Calculated properties

Within DFT (r2SCAN), ErCoC2 (Amm2, #38) is found to have a room-temperature resistivity of 53.0 μΩ-cm. Within DFT (r2SCAN), Sc2HfPd (P4/mmm, #123) is found to have a room-temperature resistivity of 59.6 μΩ-cm. NiPt3Si4 (P2_1/m, #11) was studied in DFT (r2SCAN), where its room-temperature resistivity equals 23.0 μΩ-cm. Within DFT (r2SCAN), Ag3Rh (P63/mmc) is found to have a room-temperature resistivity of 11.7 μΩ-cm. TiVC (Cm, #8) was studied in DFT (PBEsol), where its room-temperature resistivity equals 117.6 μΩ-cm. CaRu2P2 (I4/mmm) was studied in DFT (r2SCAN), where its room-temperature resistivity equals 20.0 μΩ-cm. Zr2InN (R-3m, #166) was studied in DFT (r2SCAN), where its room-temperature resistivity equals 31.0 μΩ-cm. infinite-layer SrCuO2 (P4/mmm, #123) was studied in DFT (r2SCAN), where its room-temperature resistivity equals 10.8 μΩ-cm. molybdenum hemicarbide (Pnnm, #58) (on the lattice of Nb2C) was studied in DFT (r2SCAN), where its room-temperature resistivity equals 44.9 μΩ-cm. Measurements on unstrained Mo2C (phase not stated) find a resistivity of 57 μΩ cm. ordered YCuGe0.5Sn0.5 (P3m1, #156) was studied in DFT (PBEsol) (remark: doubtful), where its room-temperature resistivity equals 26.1 μΩ-cm. Within DFT (PBEsol), Ta2MoSi6 (C222, #21) is found to have a room-temperature resistivity of 42.2 μΩ-cm. Within DFT (PBEsol), Laves phase Mg2Cu3Si is found to have a room-temperature resistivity of 6.9 μΩ-cm. Within DFT (PBEsol), CrCoPt2 (P4/mmm, #123) is found to have a room-temperature resistivity of 6.7 μΩ-cm. AlB2-type zirconium boride was studied in DFT (r2SCAN), where its room-temperature resistivity equals 5.2 μΩ-cm. Experimentally, it has a resistivity of 9.2 μΩ cm (hexagonal). Within DFT (r2SCAN), ordered Zr0.25Ti0.75Cu (P4mm, #99) is found to have a room-temperature resistivity of 24.0 μΩ-cm. Within DFT (r2SCAN), HoPdSn (Pnma, #62) is found to have a room-temperature resistivity of 36.0 μΩ-cm. Within DFT (PBEsol), Mg2ZrPt3 (P4/mmm) is found to have a room-temperature resistivity of 15.2 μΩ-cm. Within DFT (PBEsol), Ti3Ru4Al (Pmmm) is found to have a room-temperature resistivity of 7.7 μΩ-cm. Within DFT (r2SCAN), Ba2SrCd2 (P-3m1, #164) is found to have a room-temperature resistivity of 88.2 μΩ-cm. Zr2CuGe4 (Cmcm, #63) was studied in DFT (r2SCAN), where its room-temperature resistivity equals 28.1 μΩ-cm. Within DFT (r2SCAN), Ta2WTi (Fm-3m, #225) (on the lattice of Ta2WRu) is found to have a room-temperature resistivity of 17.9 μΩ-cm. Sc2PdCu (P4/mmm, #123) (on the lattice of Sc2PdAg) was studied in DFT (PBEsol), where its room-temperature resistivity equals 25.6 μΩ-cm. Within DFT (r2SCAN), Mg2Ni3P (R-3m, #166) is found to have a room-temperature resistivity of 16.0 μΩ-cm. rock-salt yttrium monoantimonide was studied in PBEsol+SOC, where its room-temperature resistivity equals 20.0 μΩ-cm.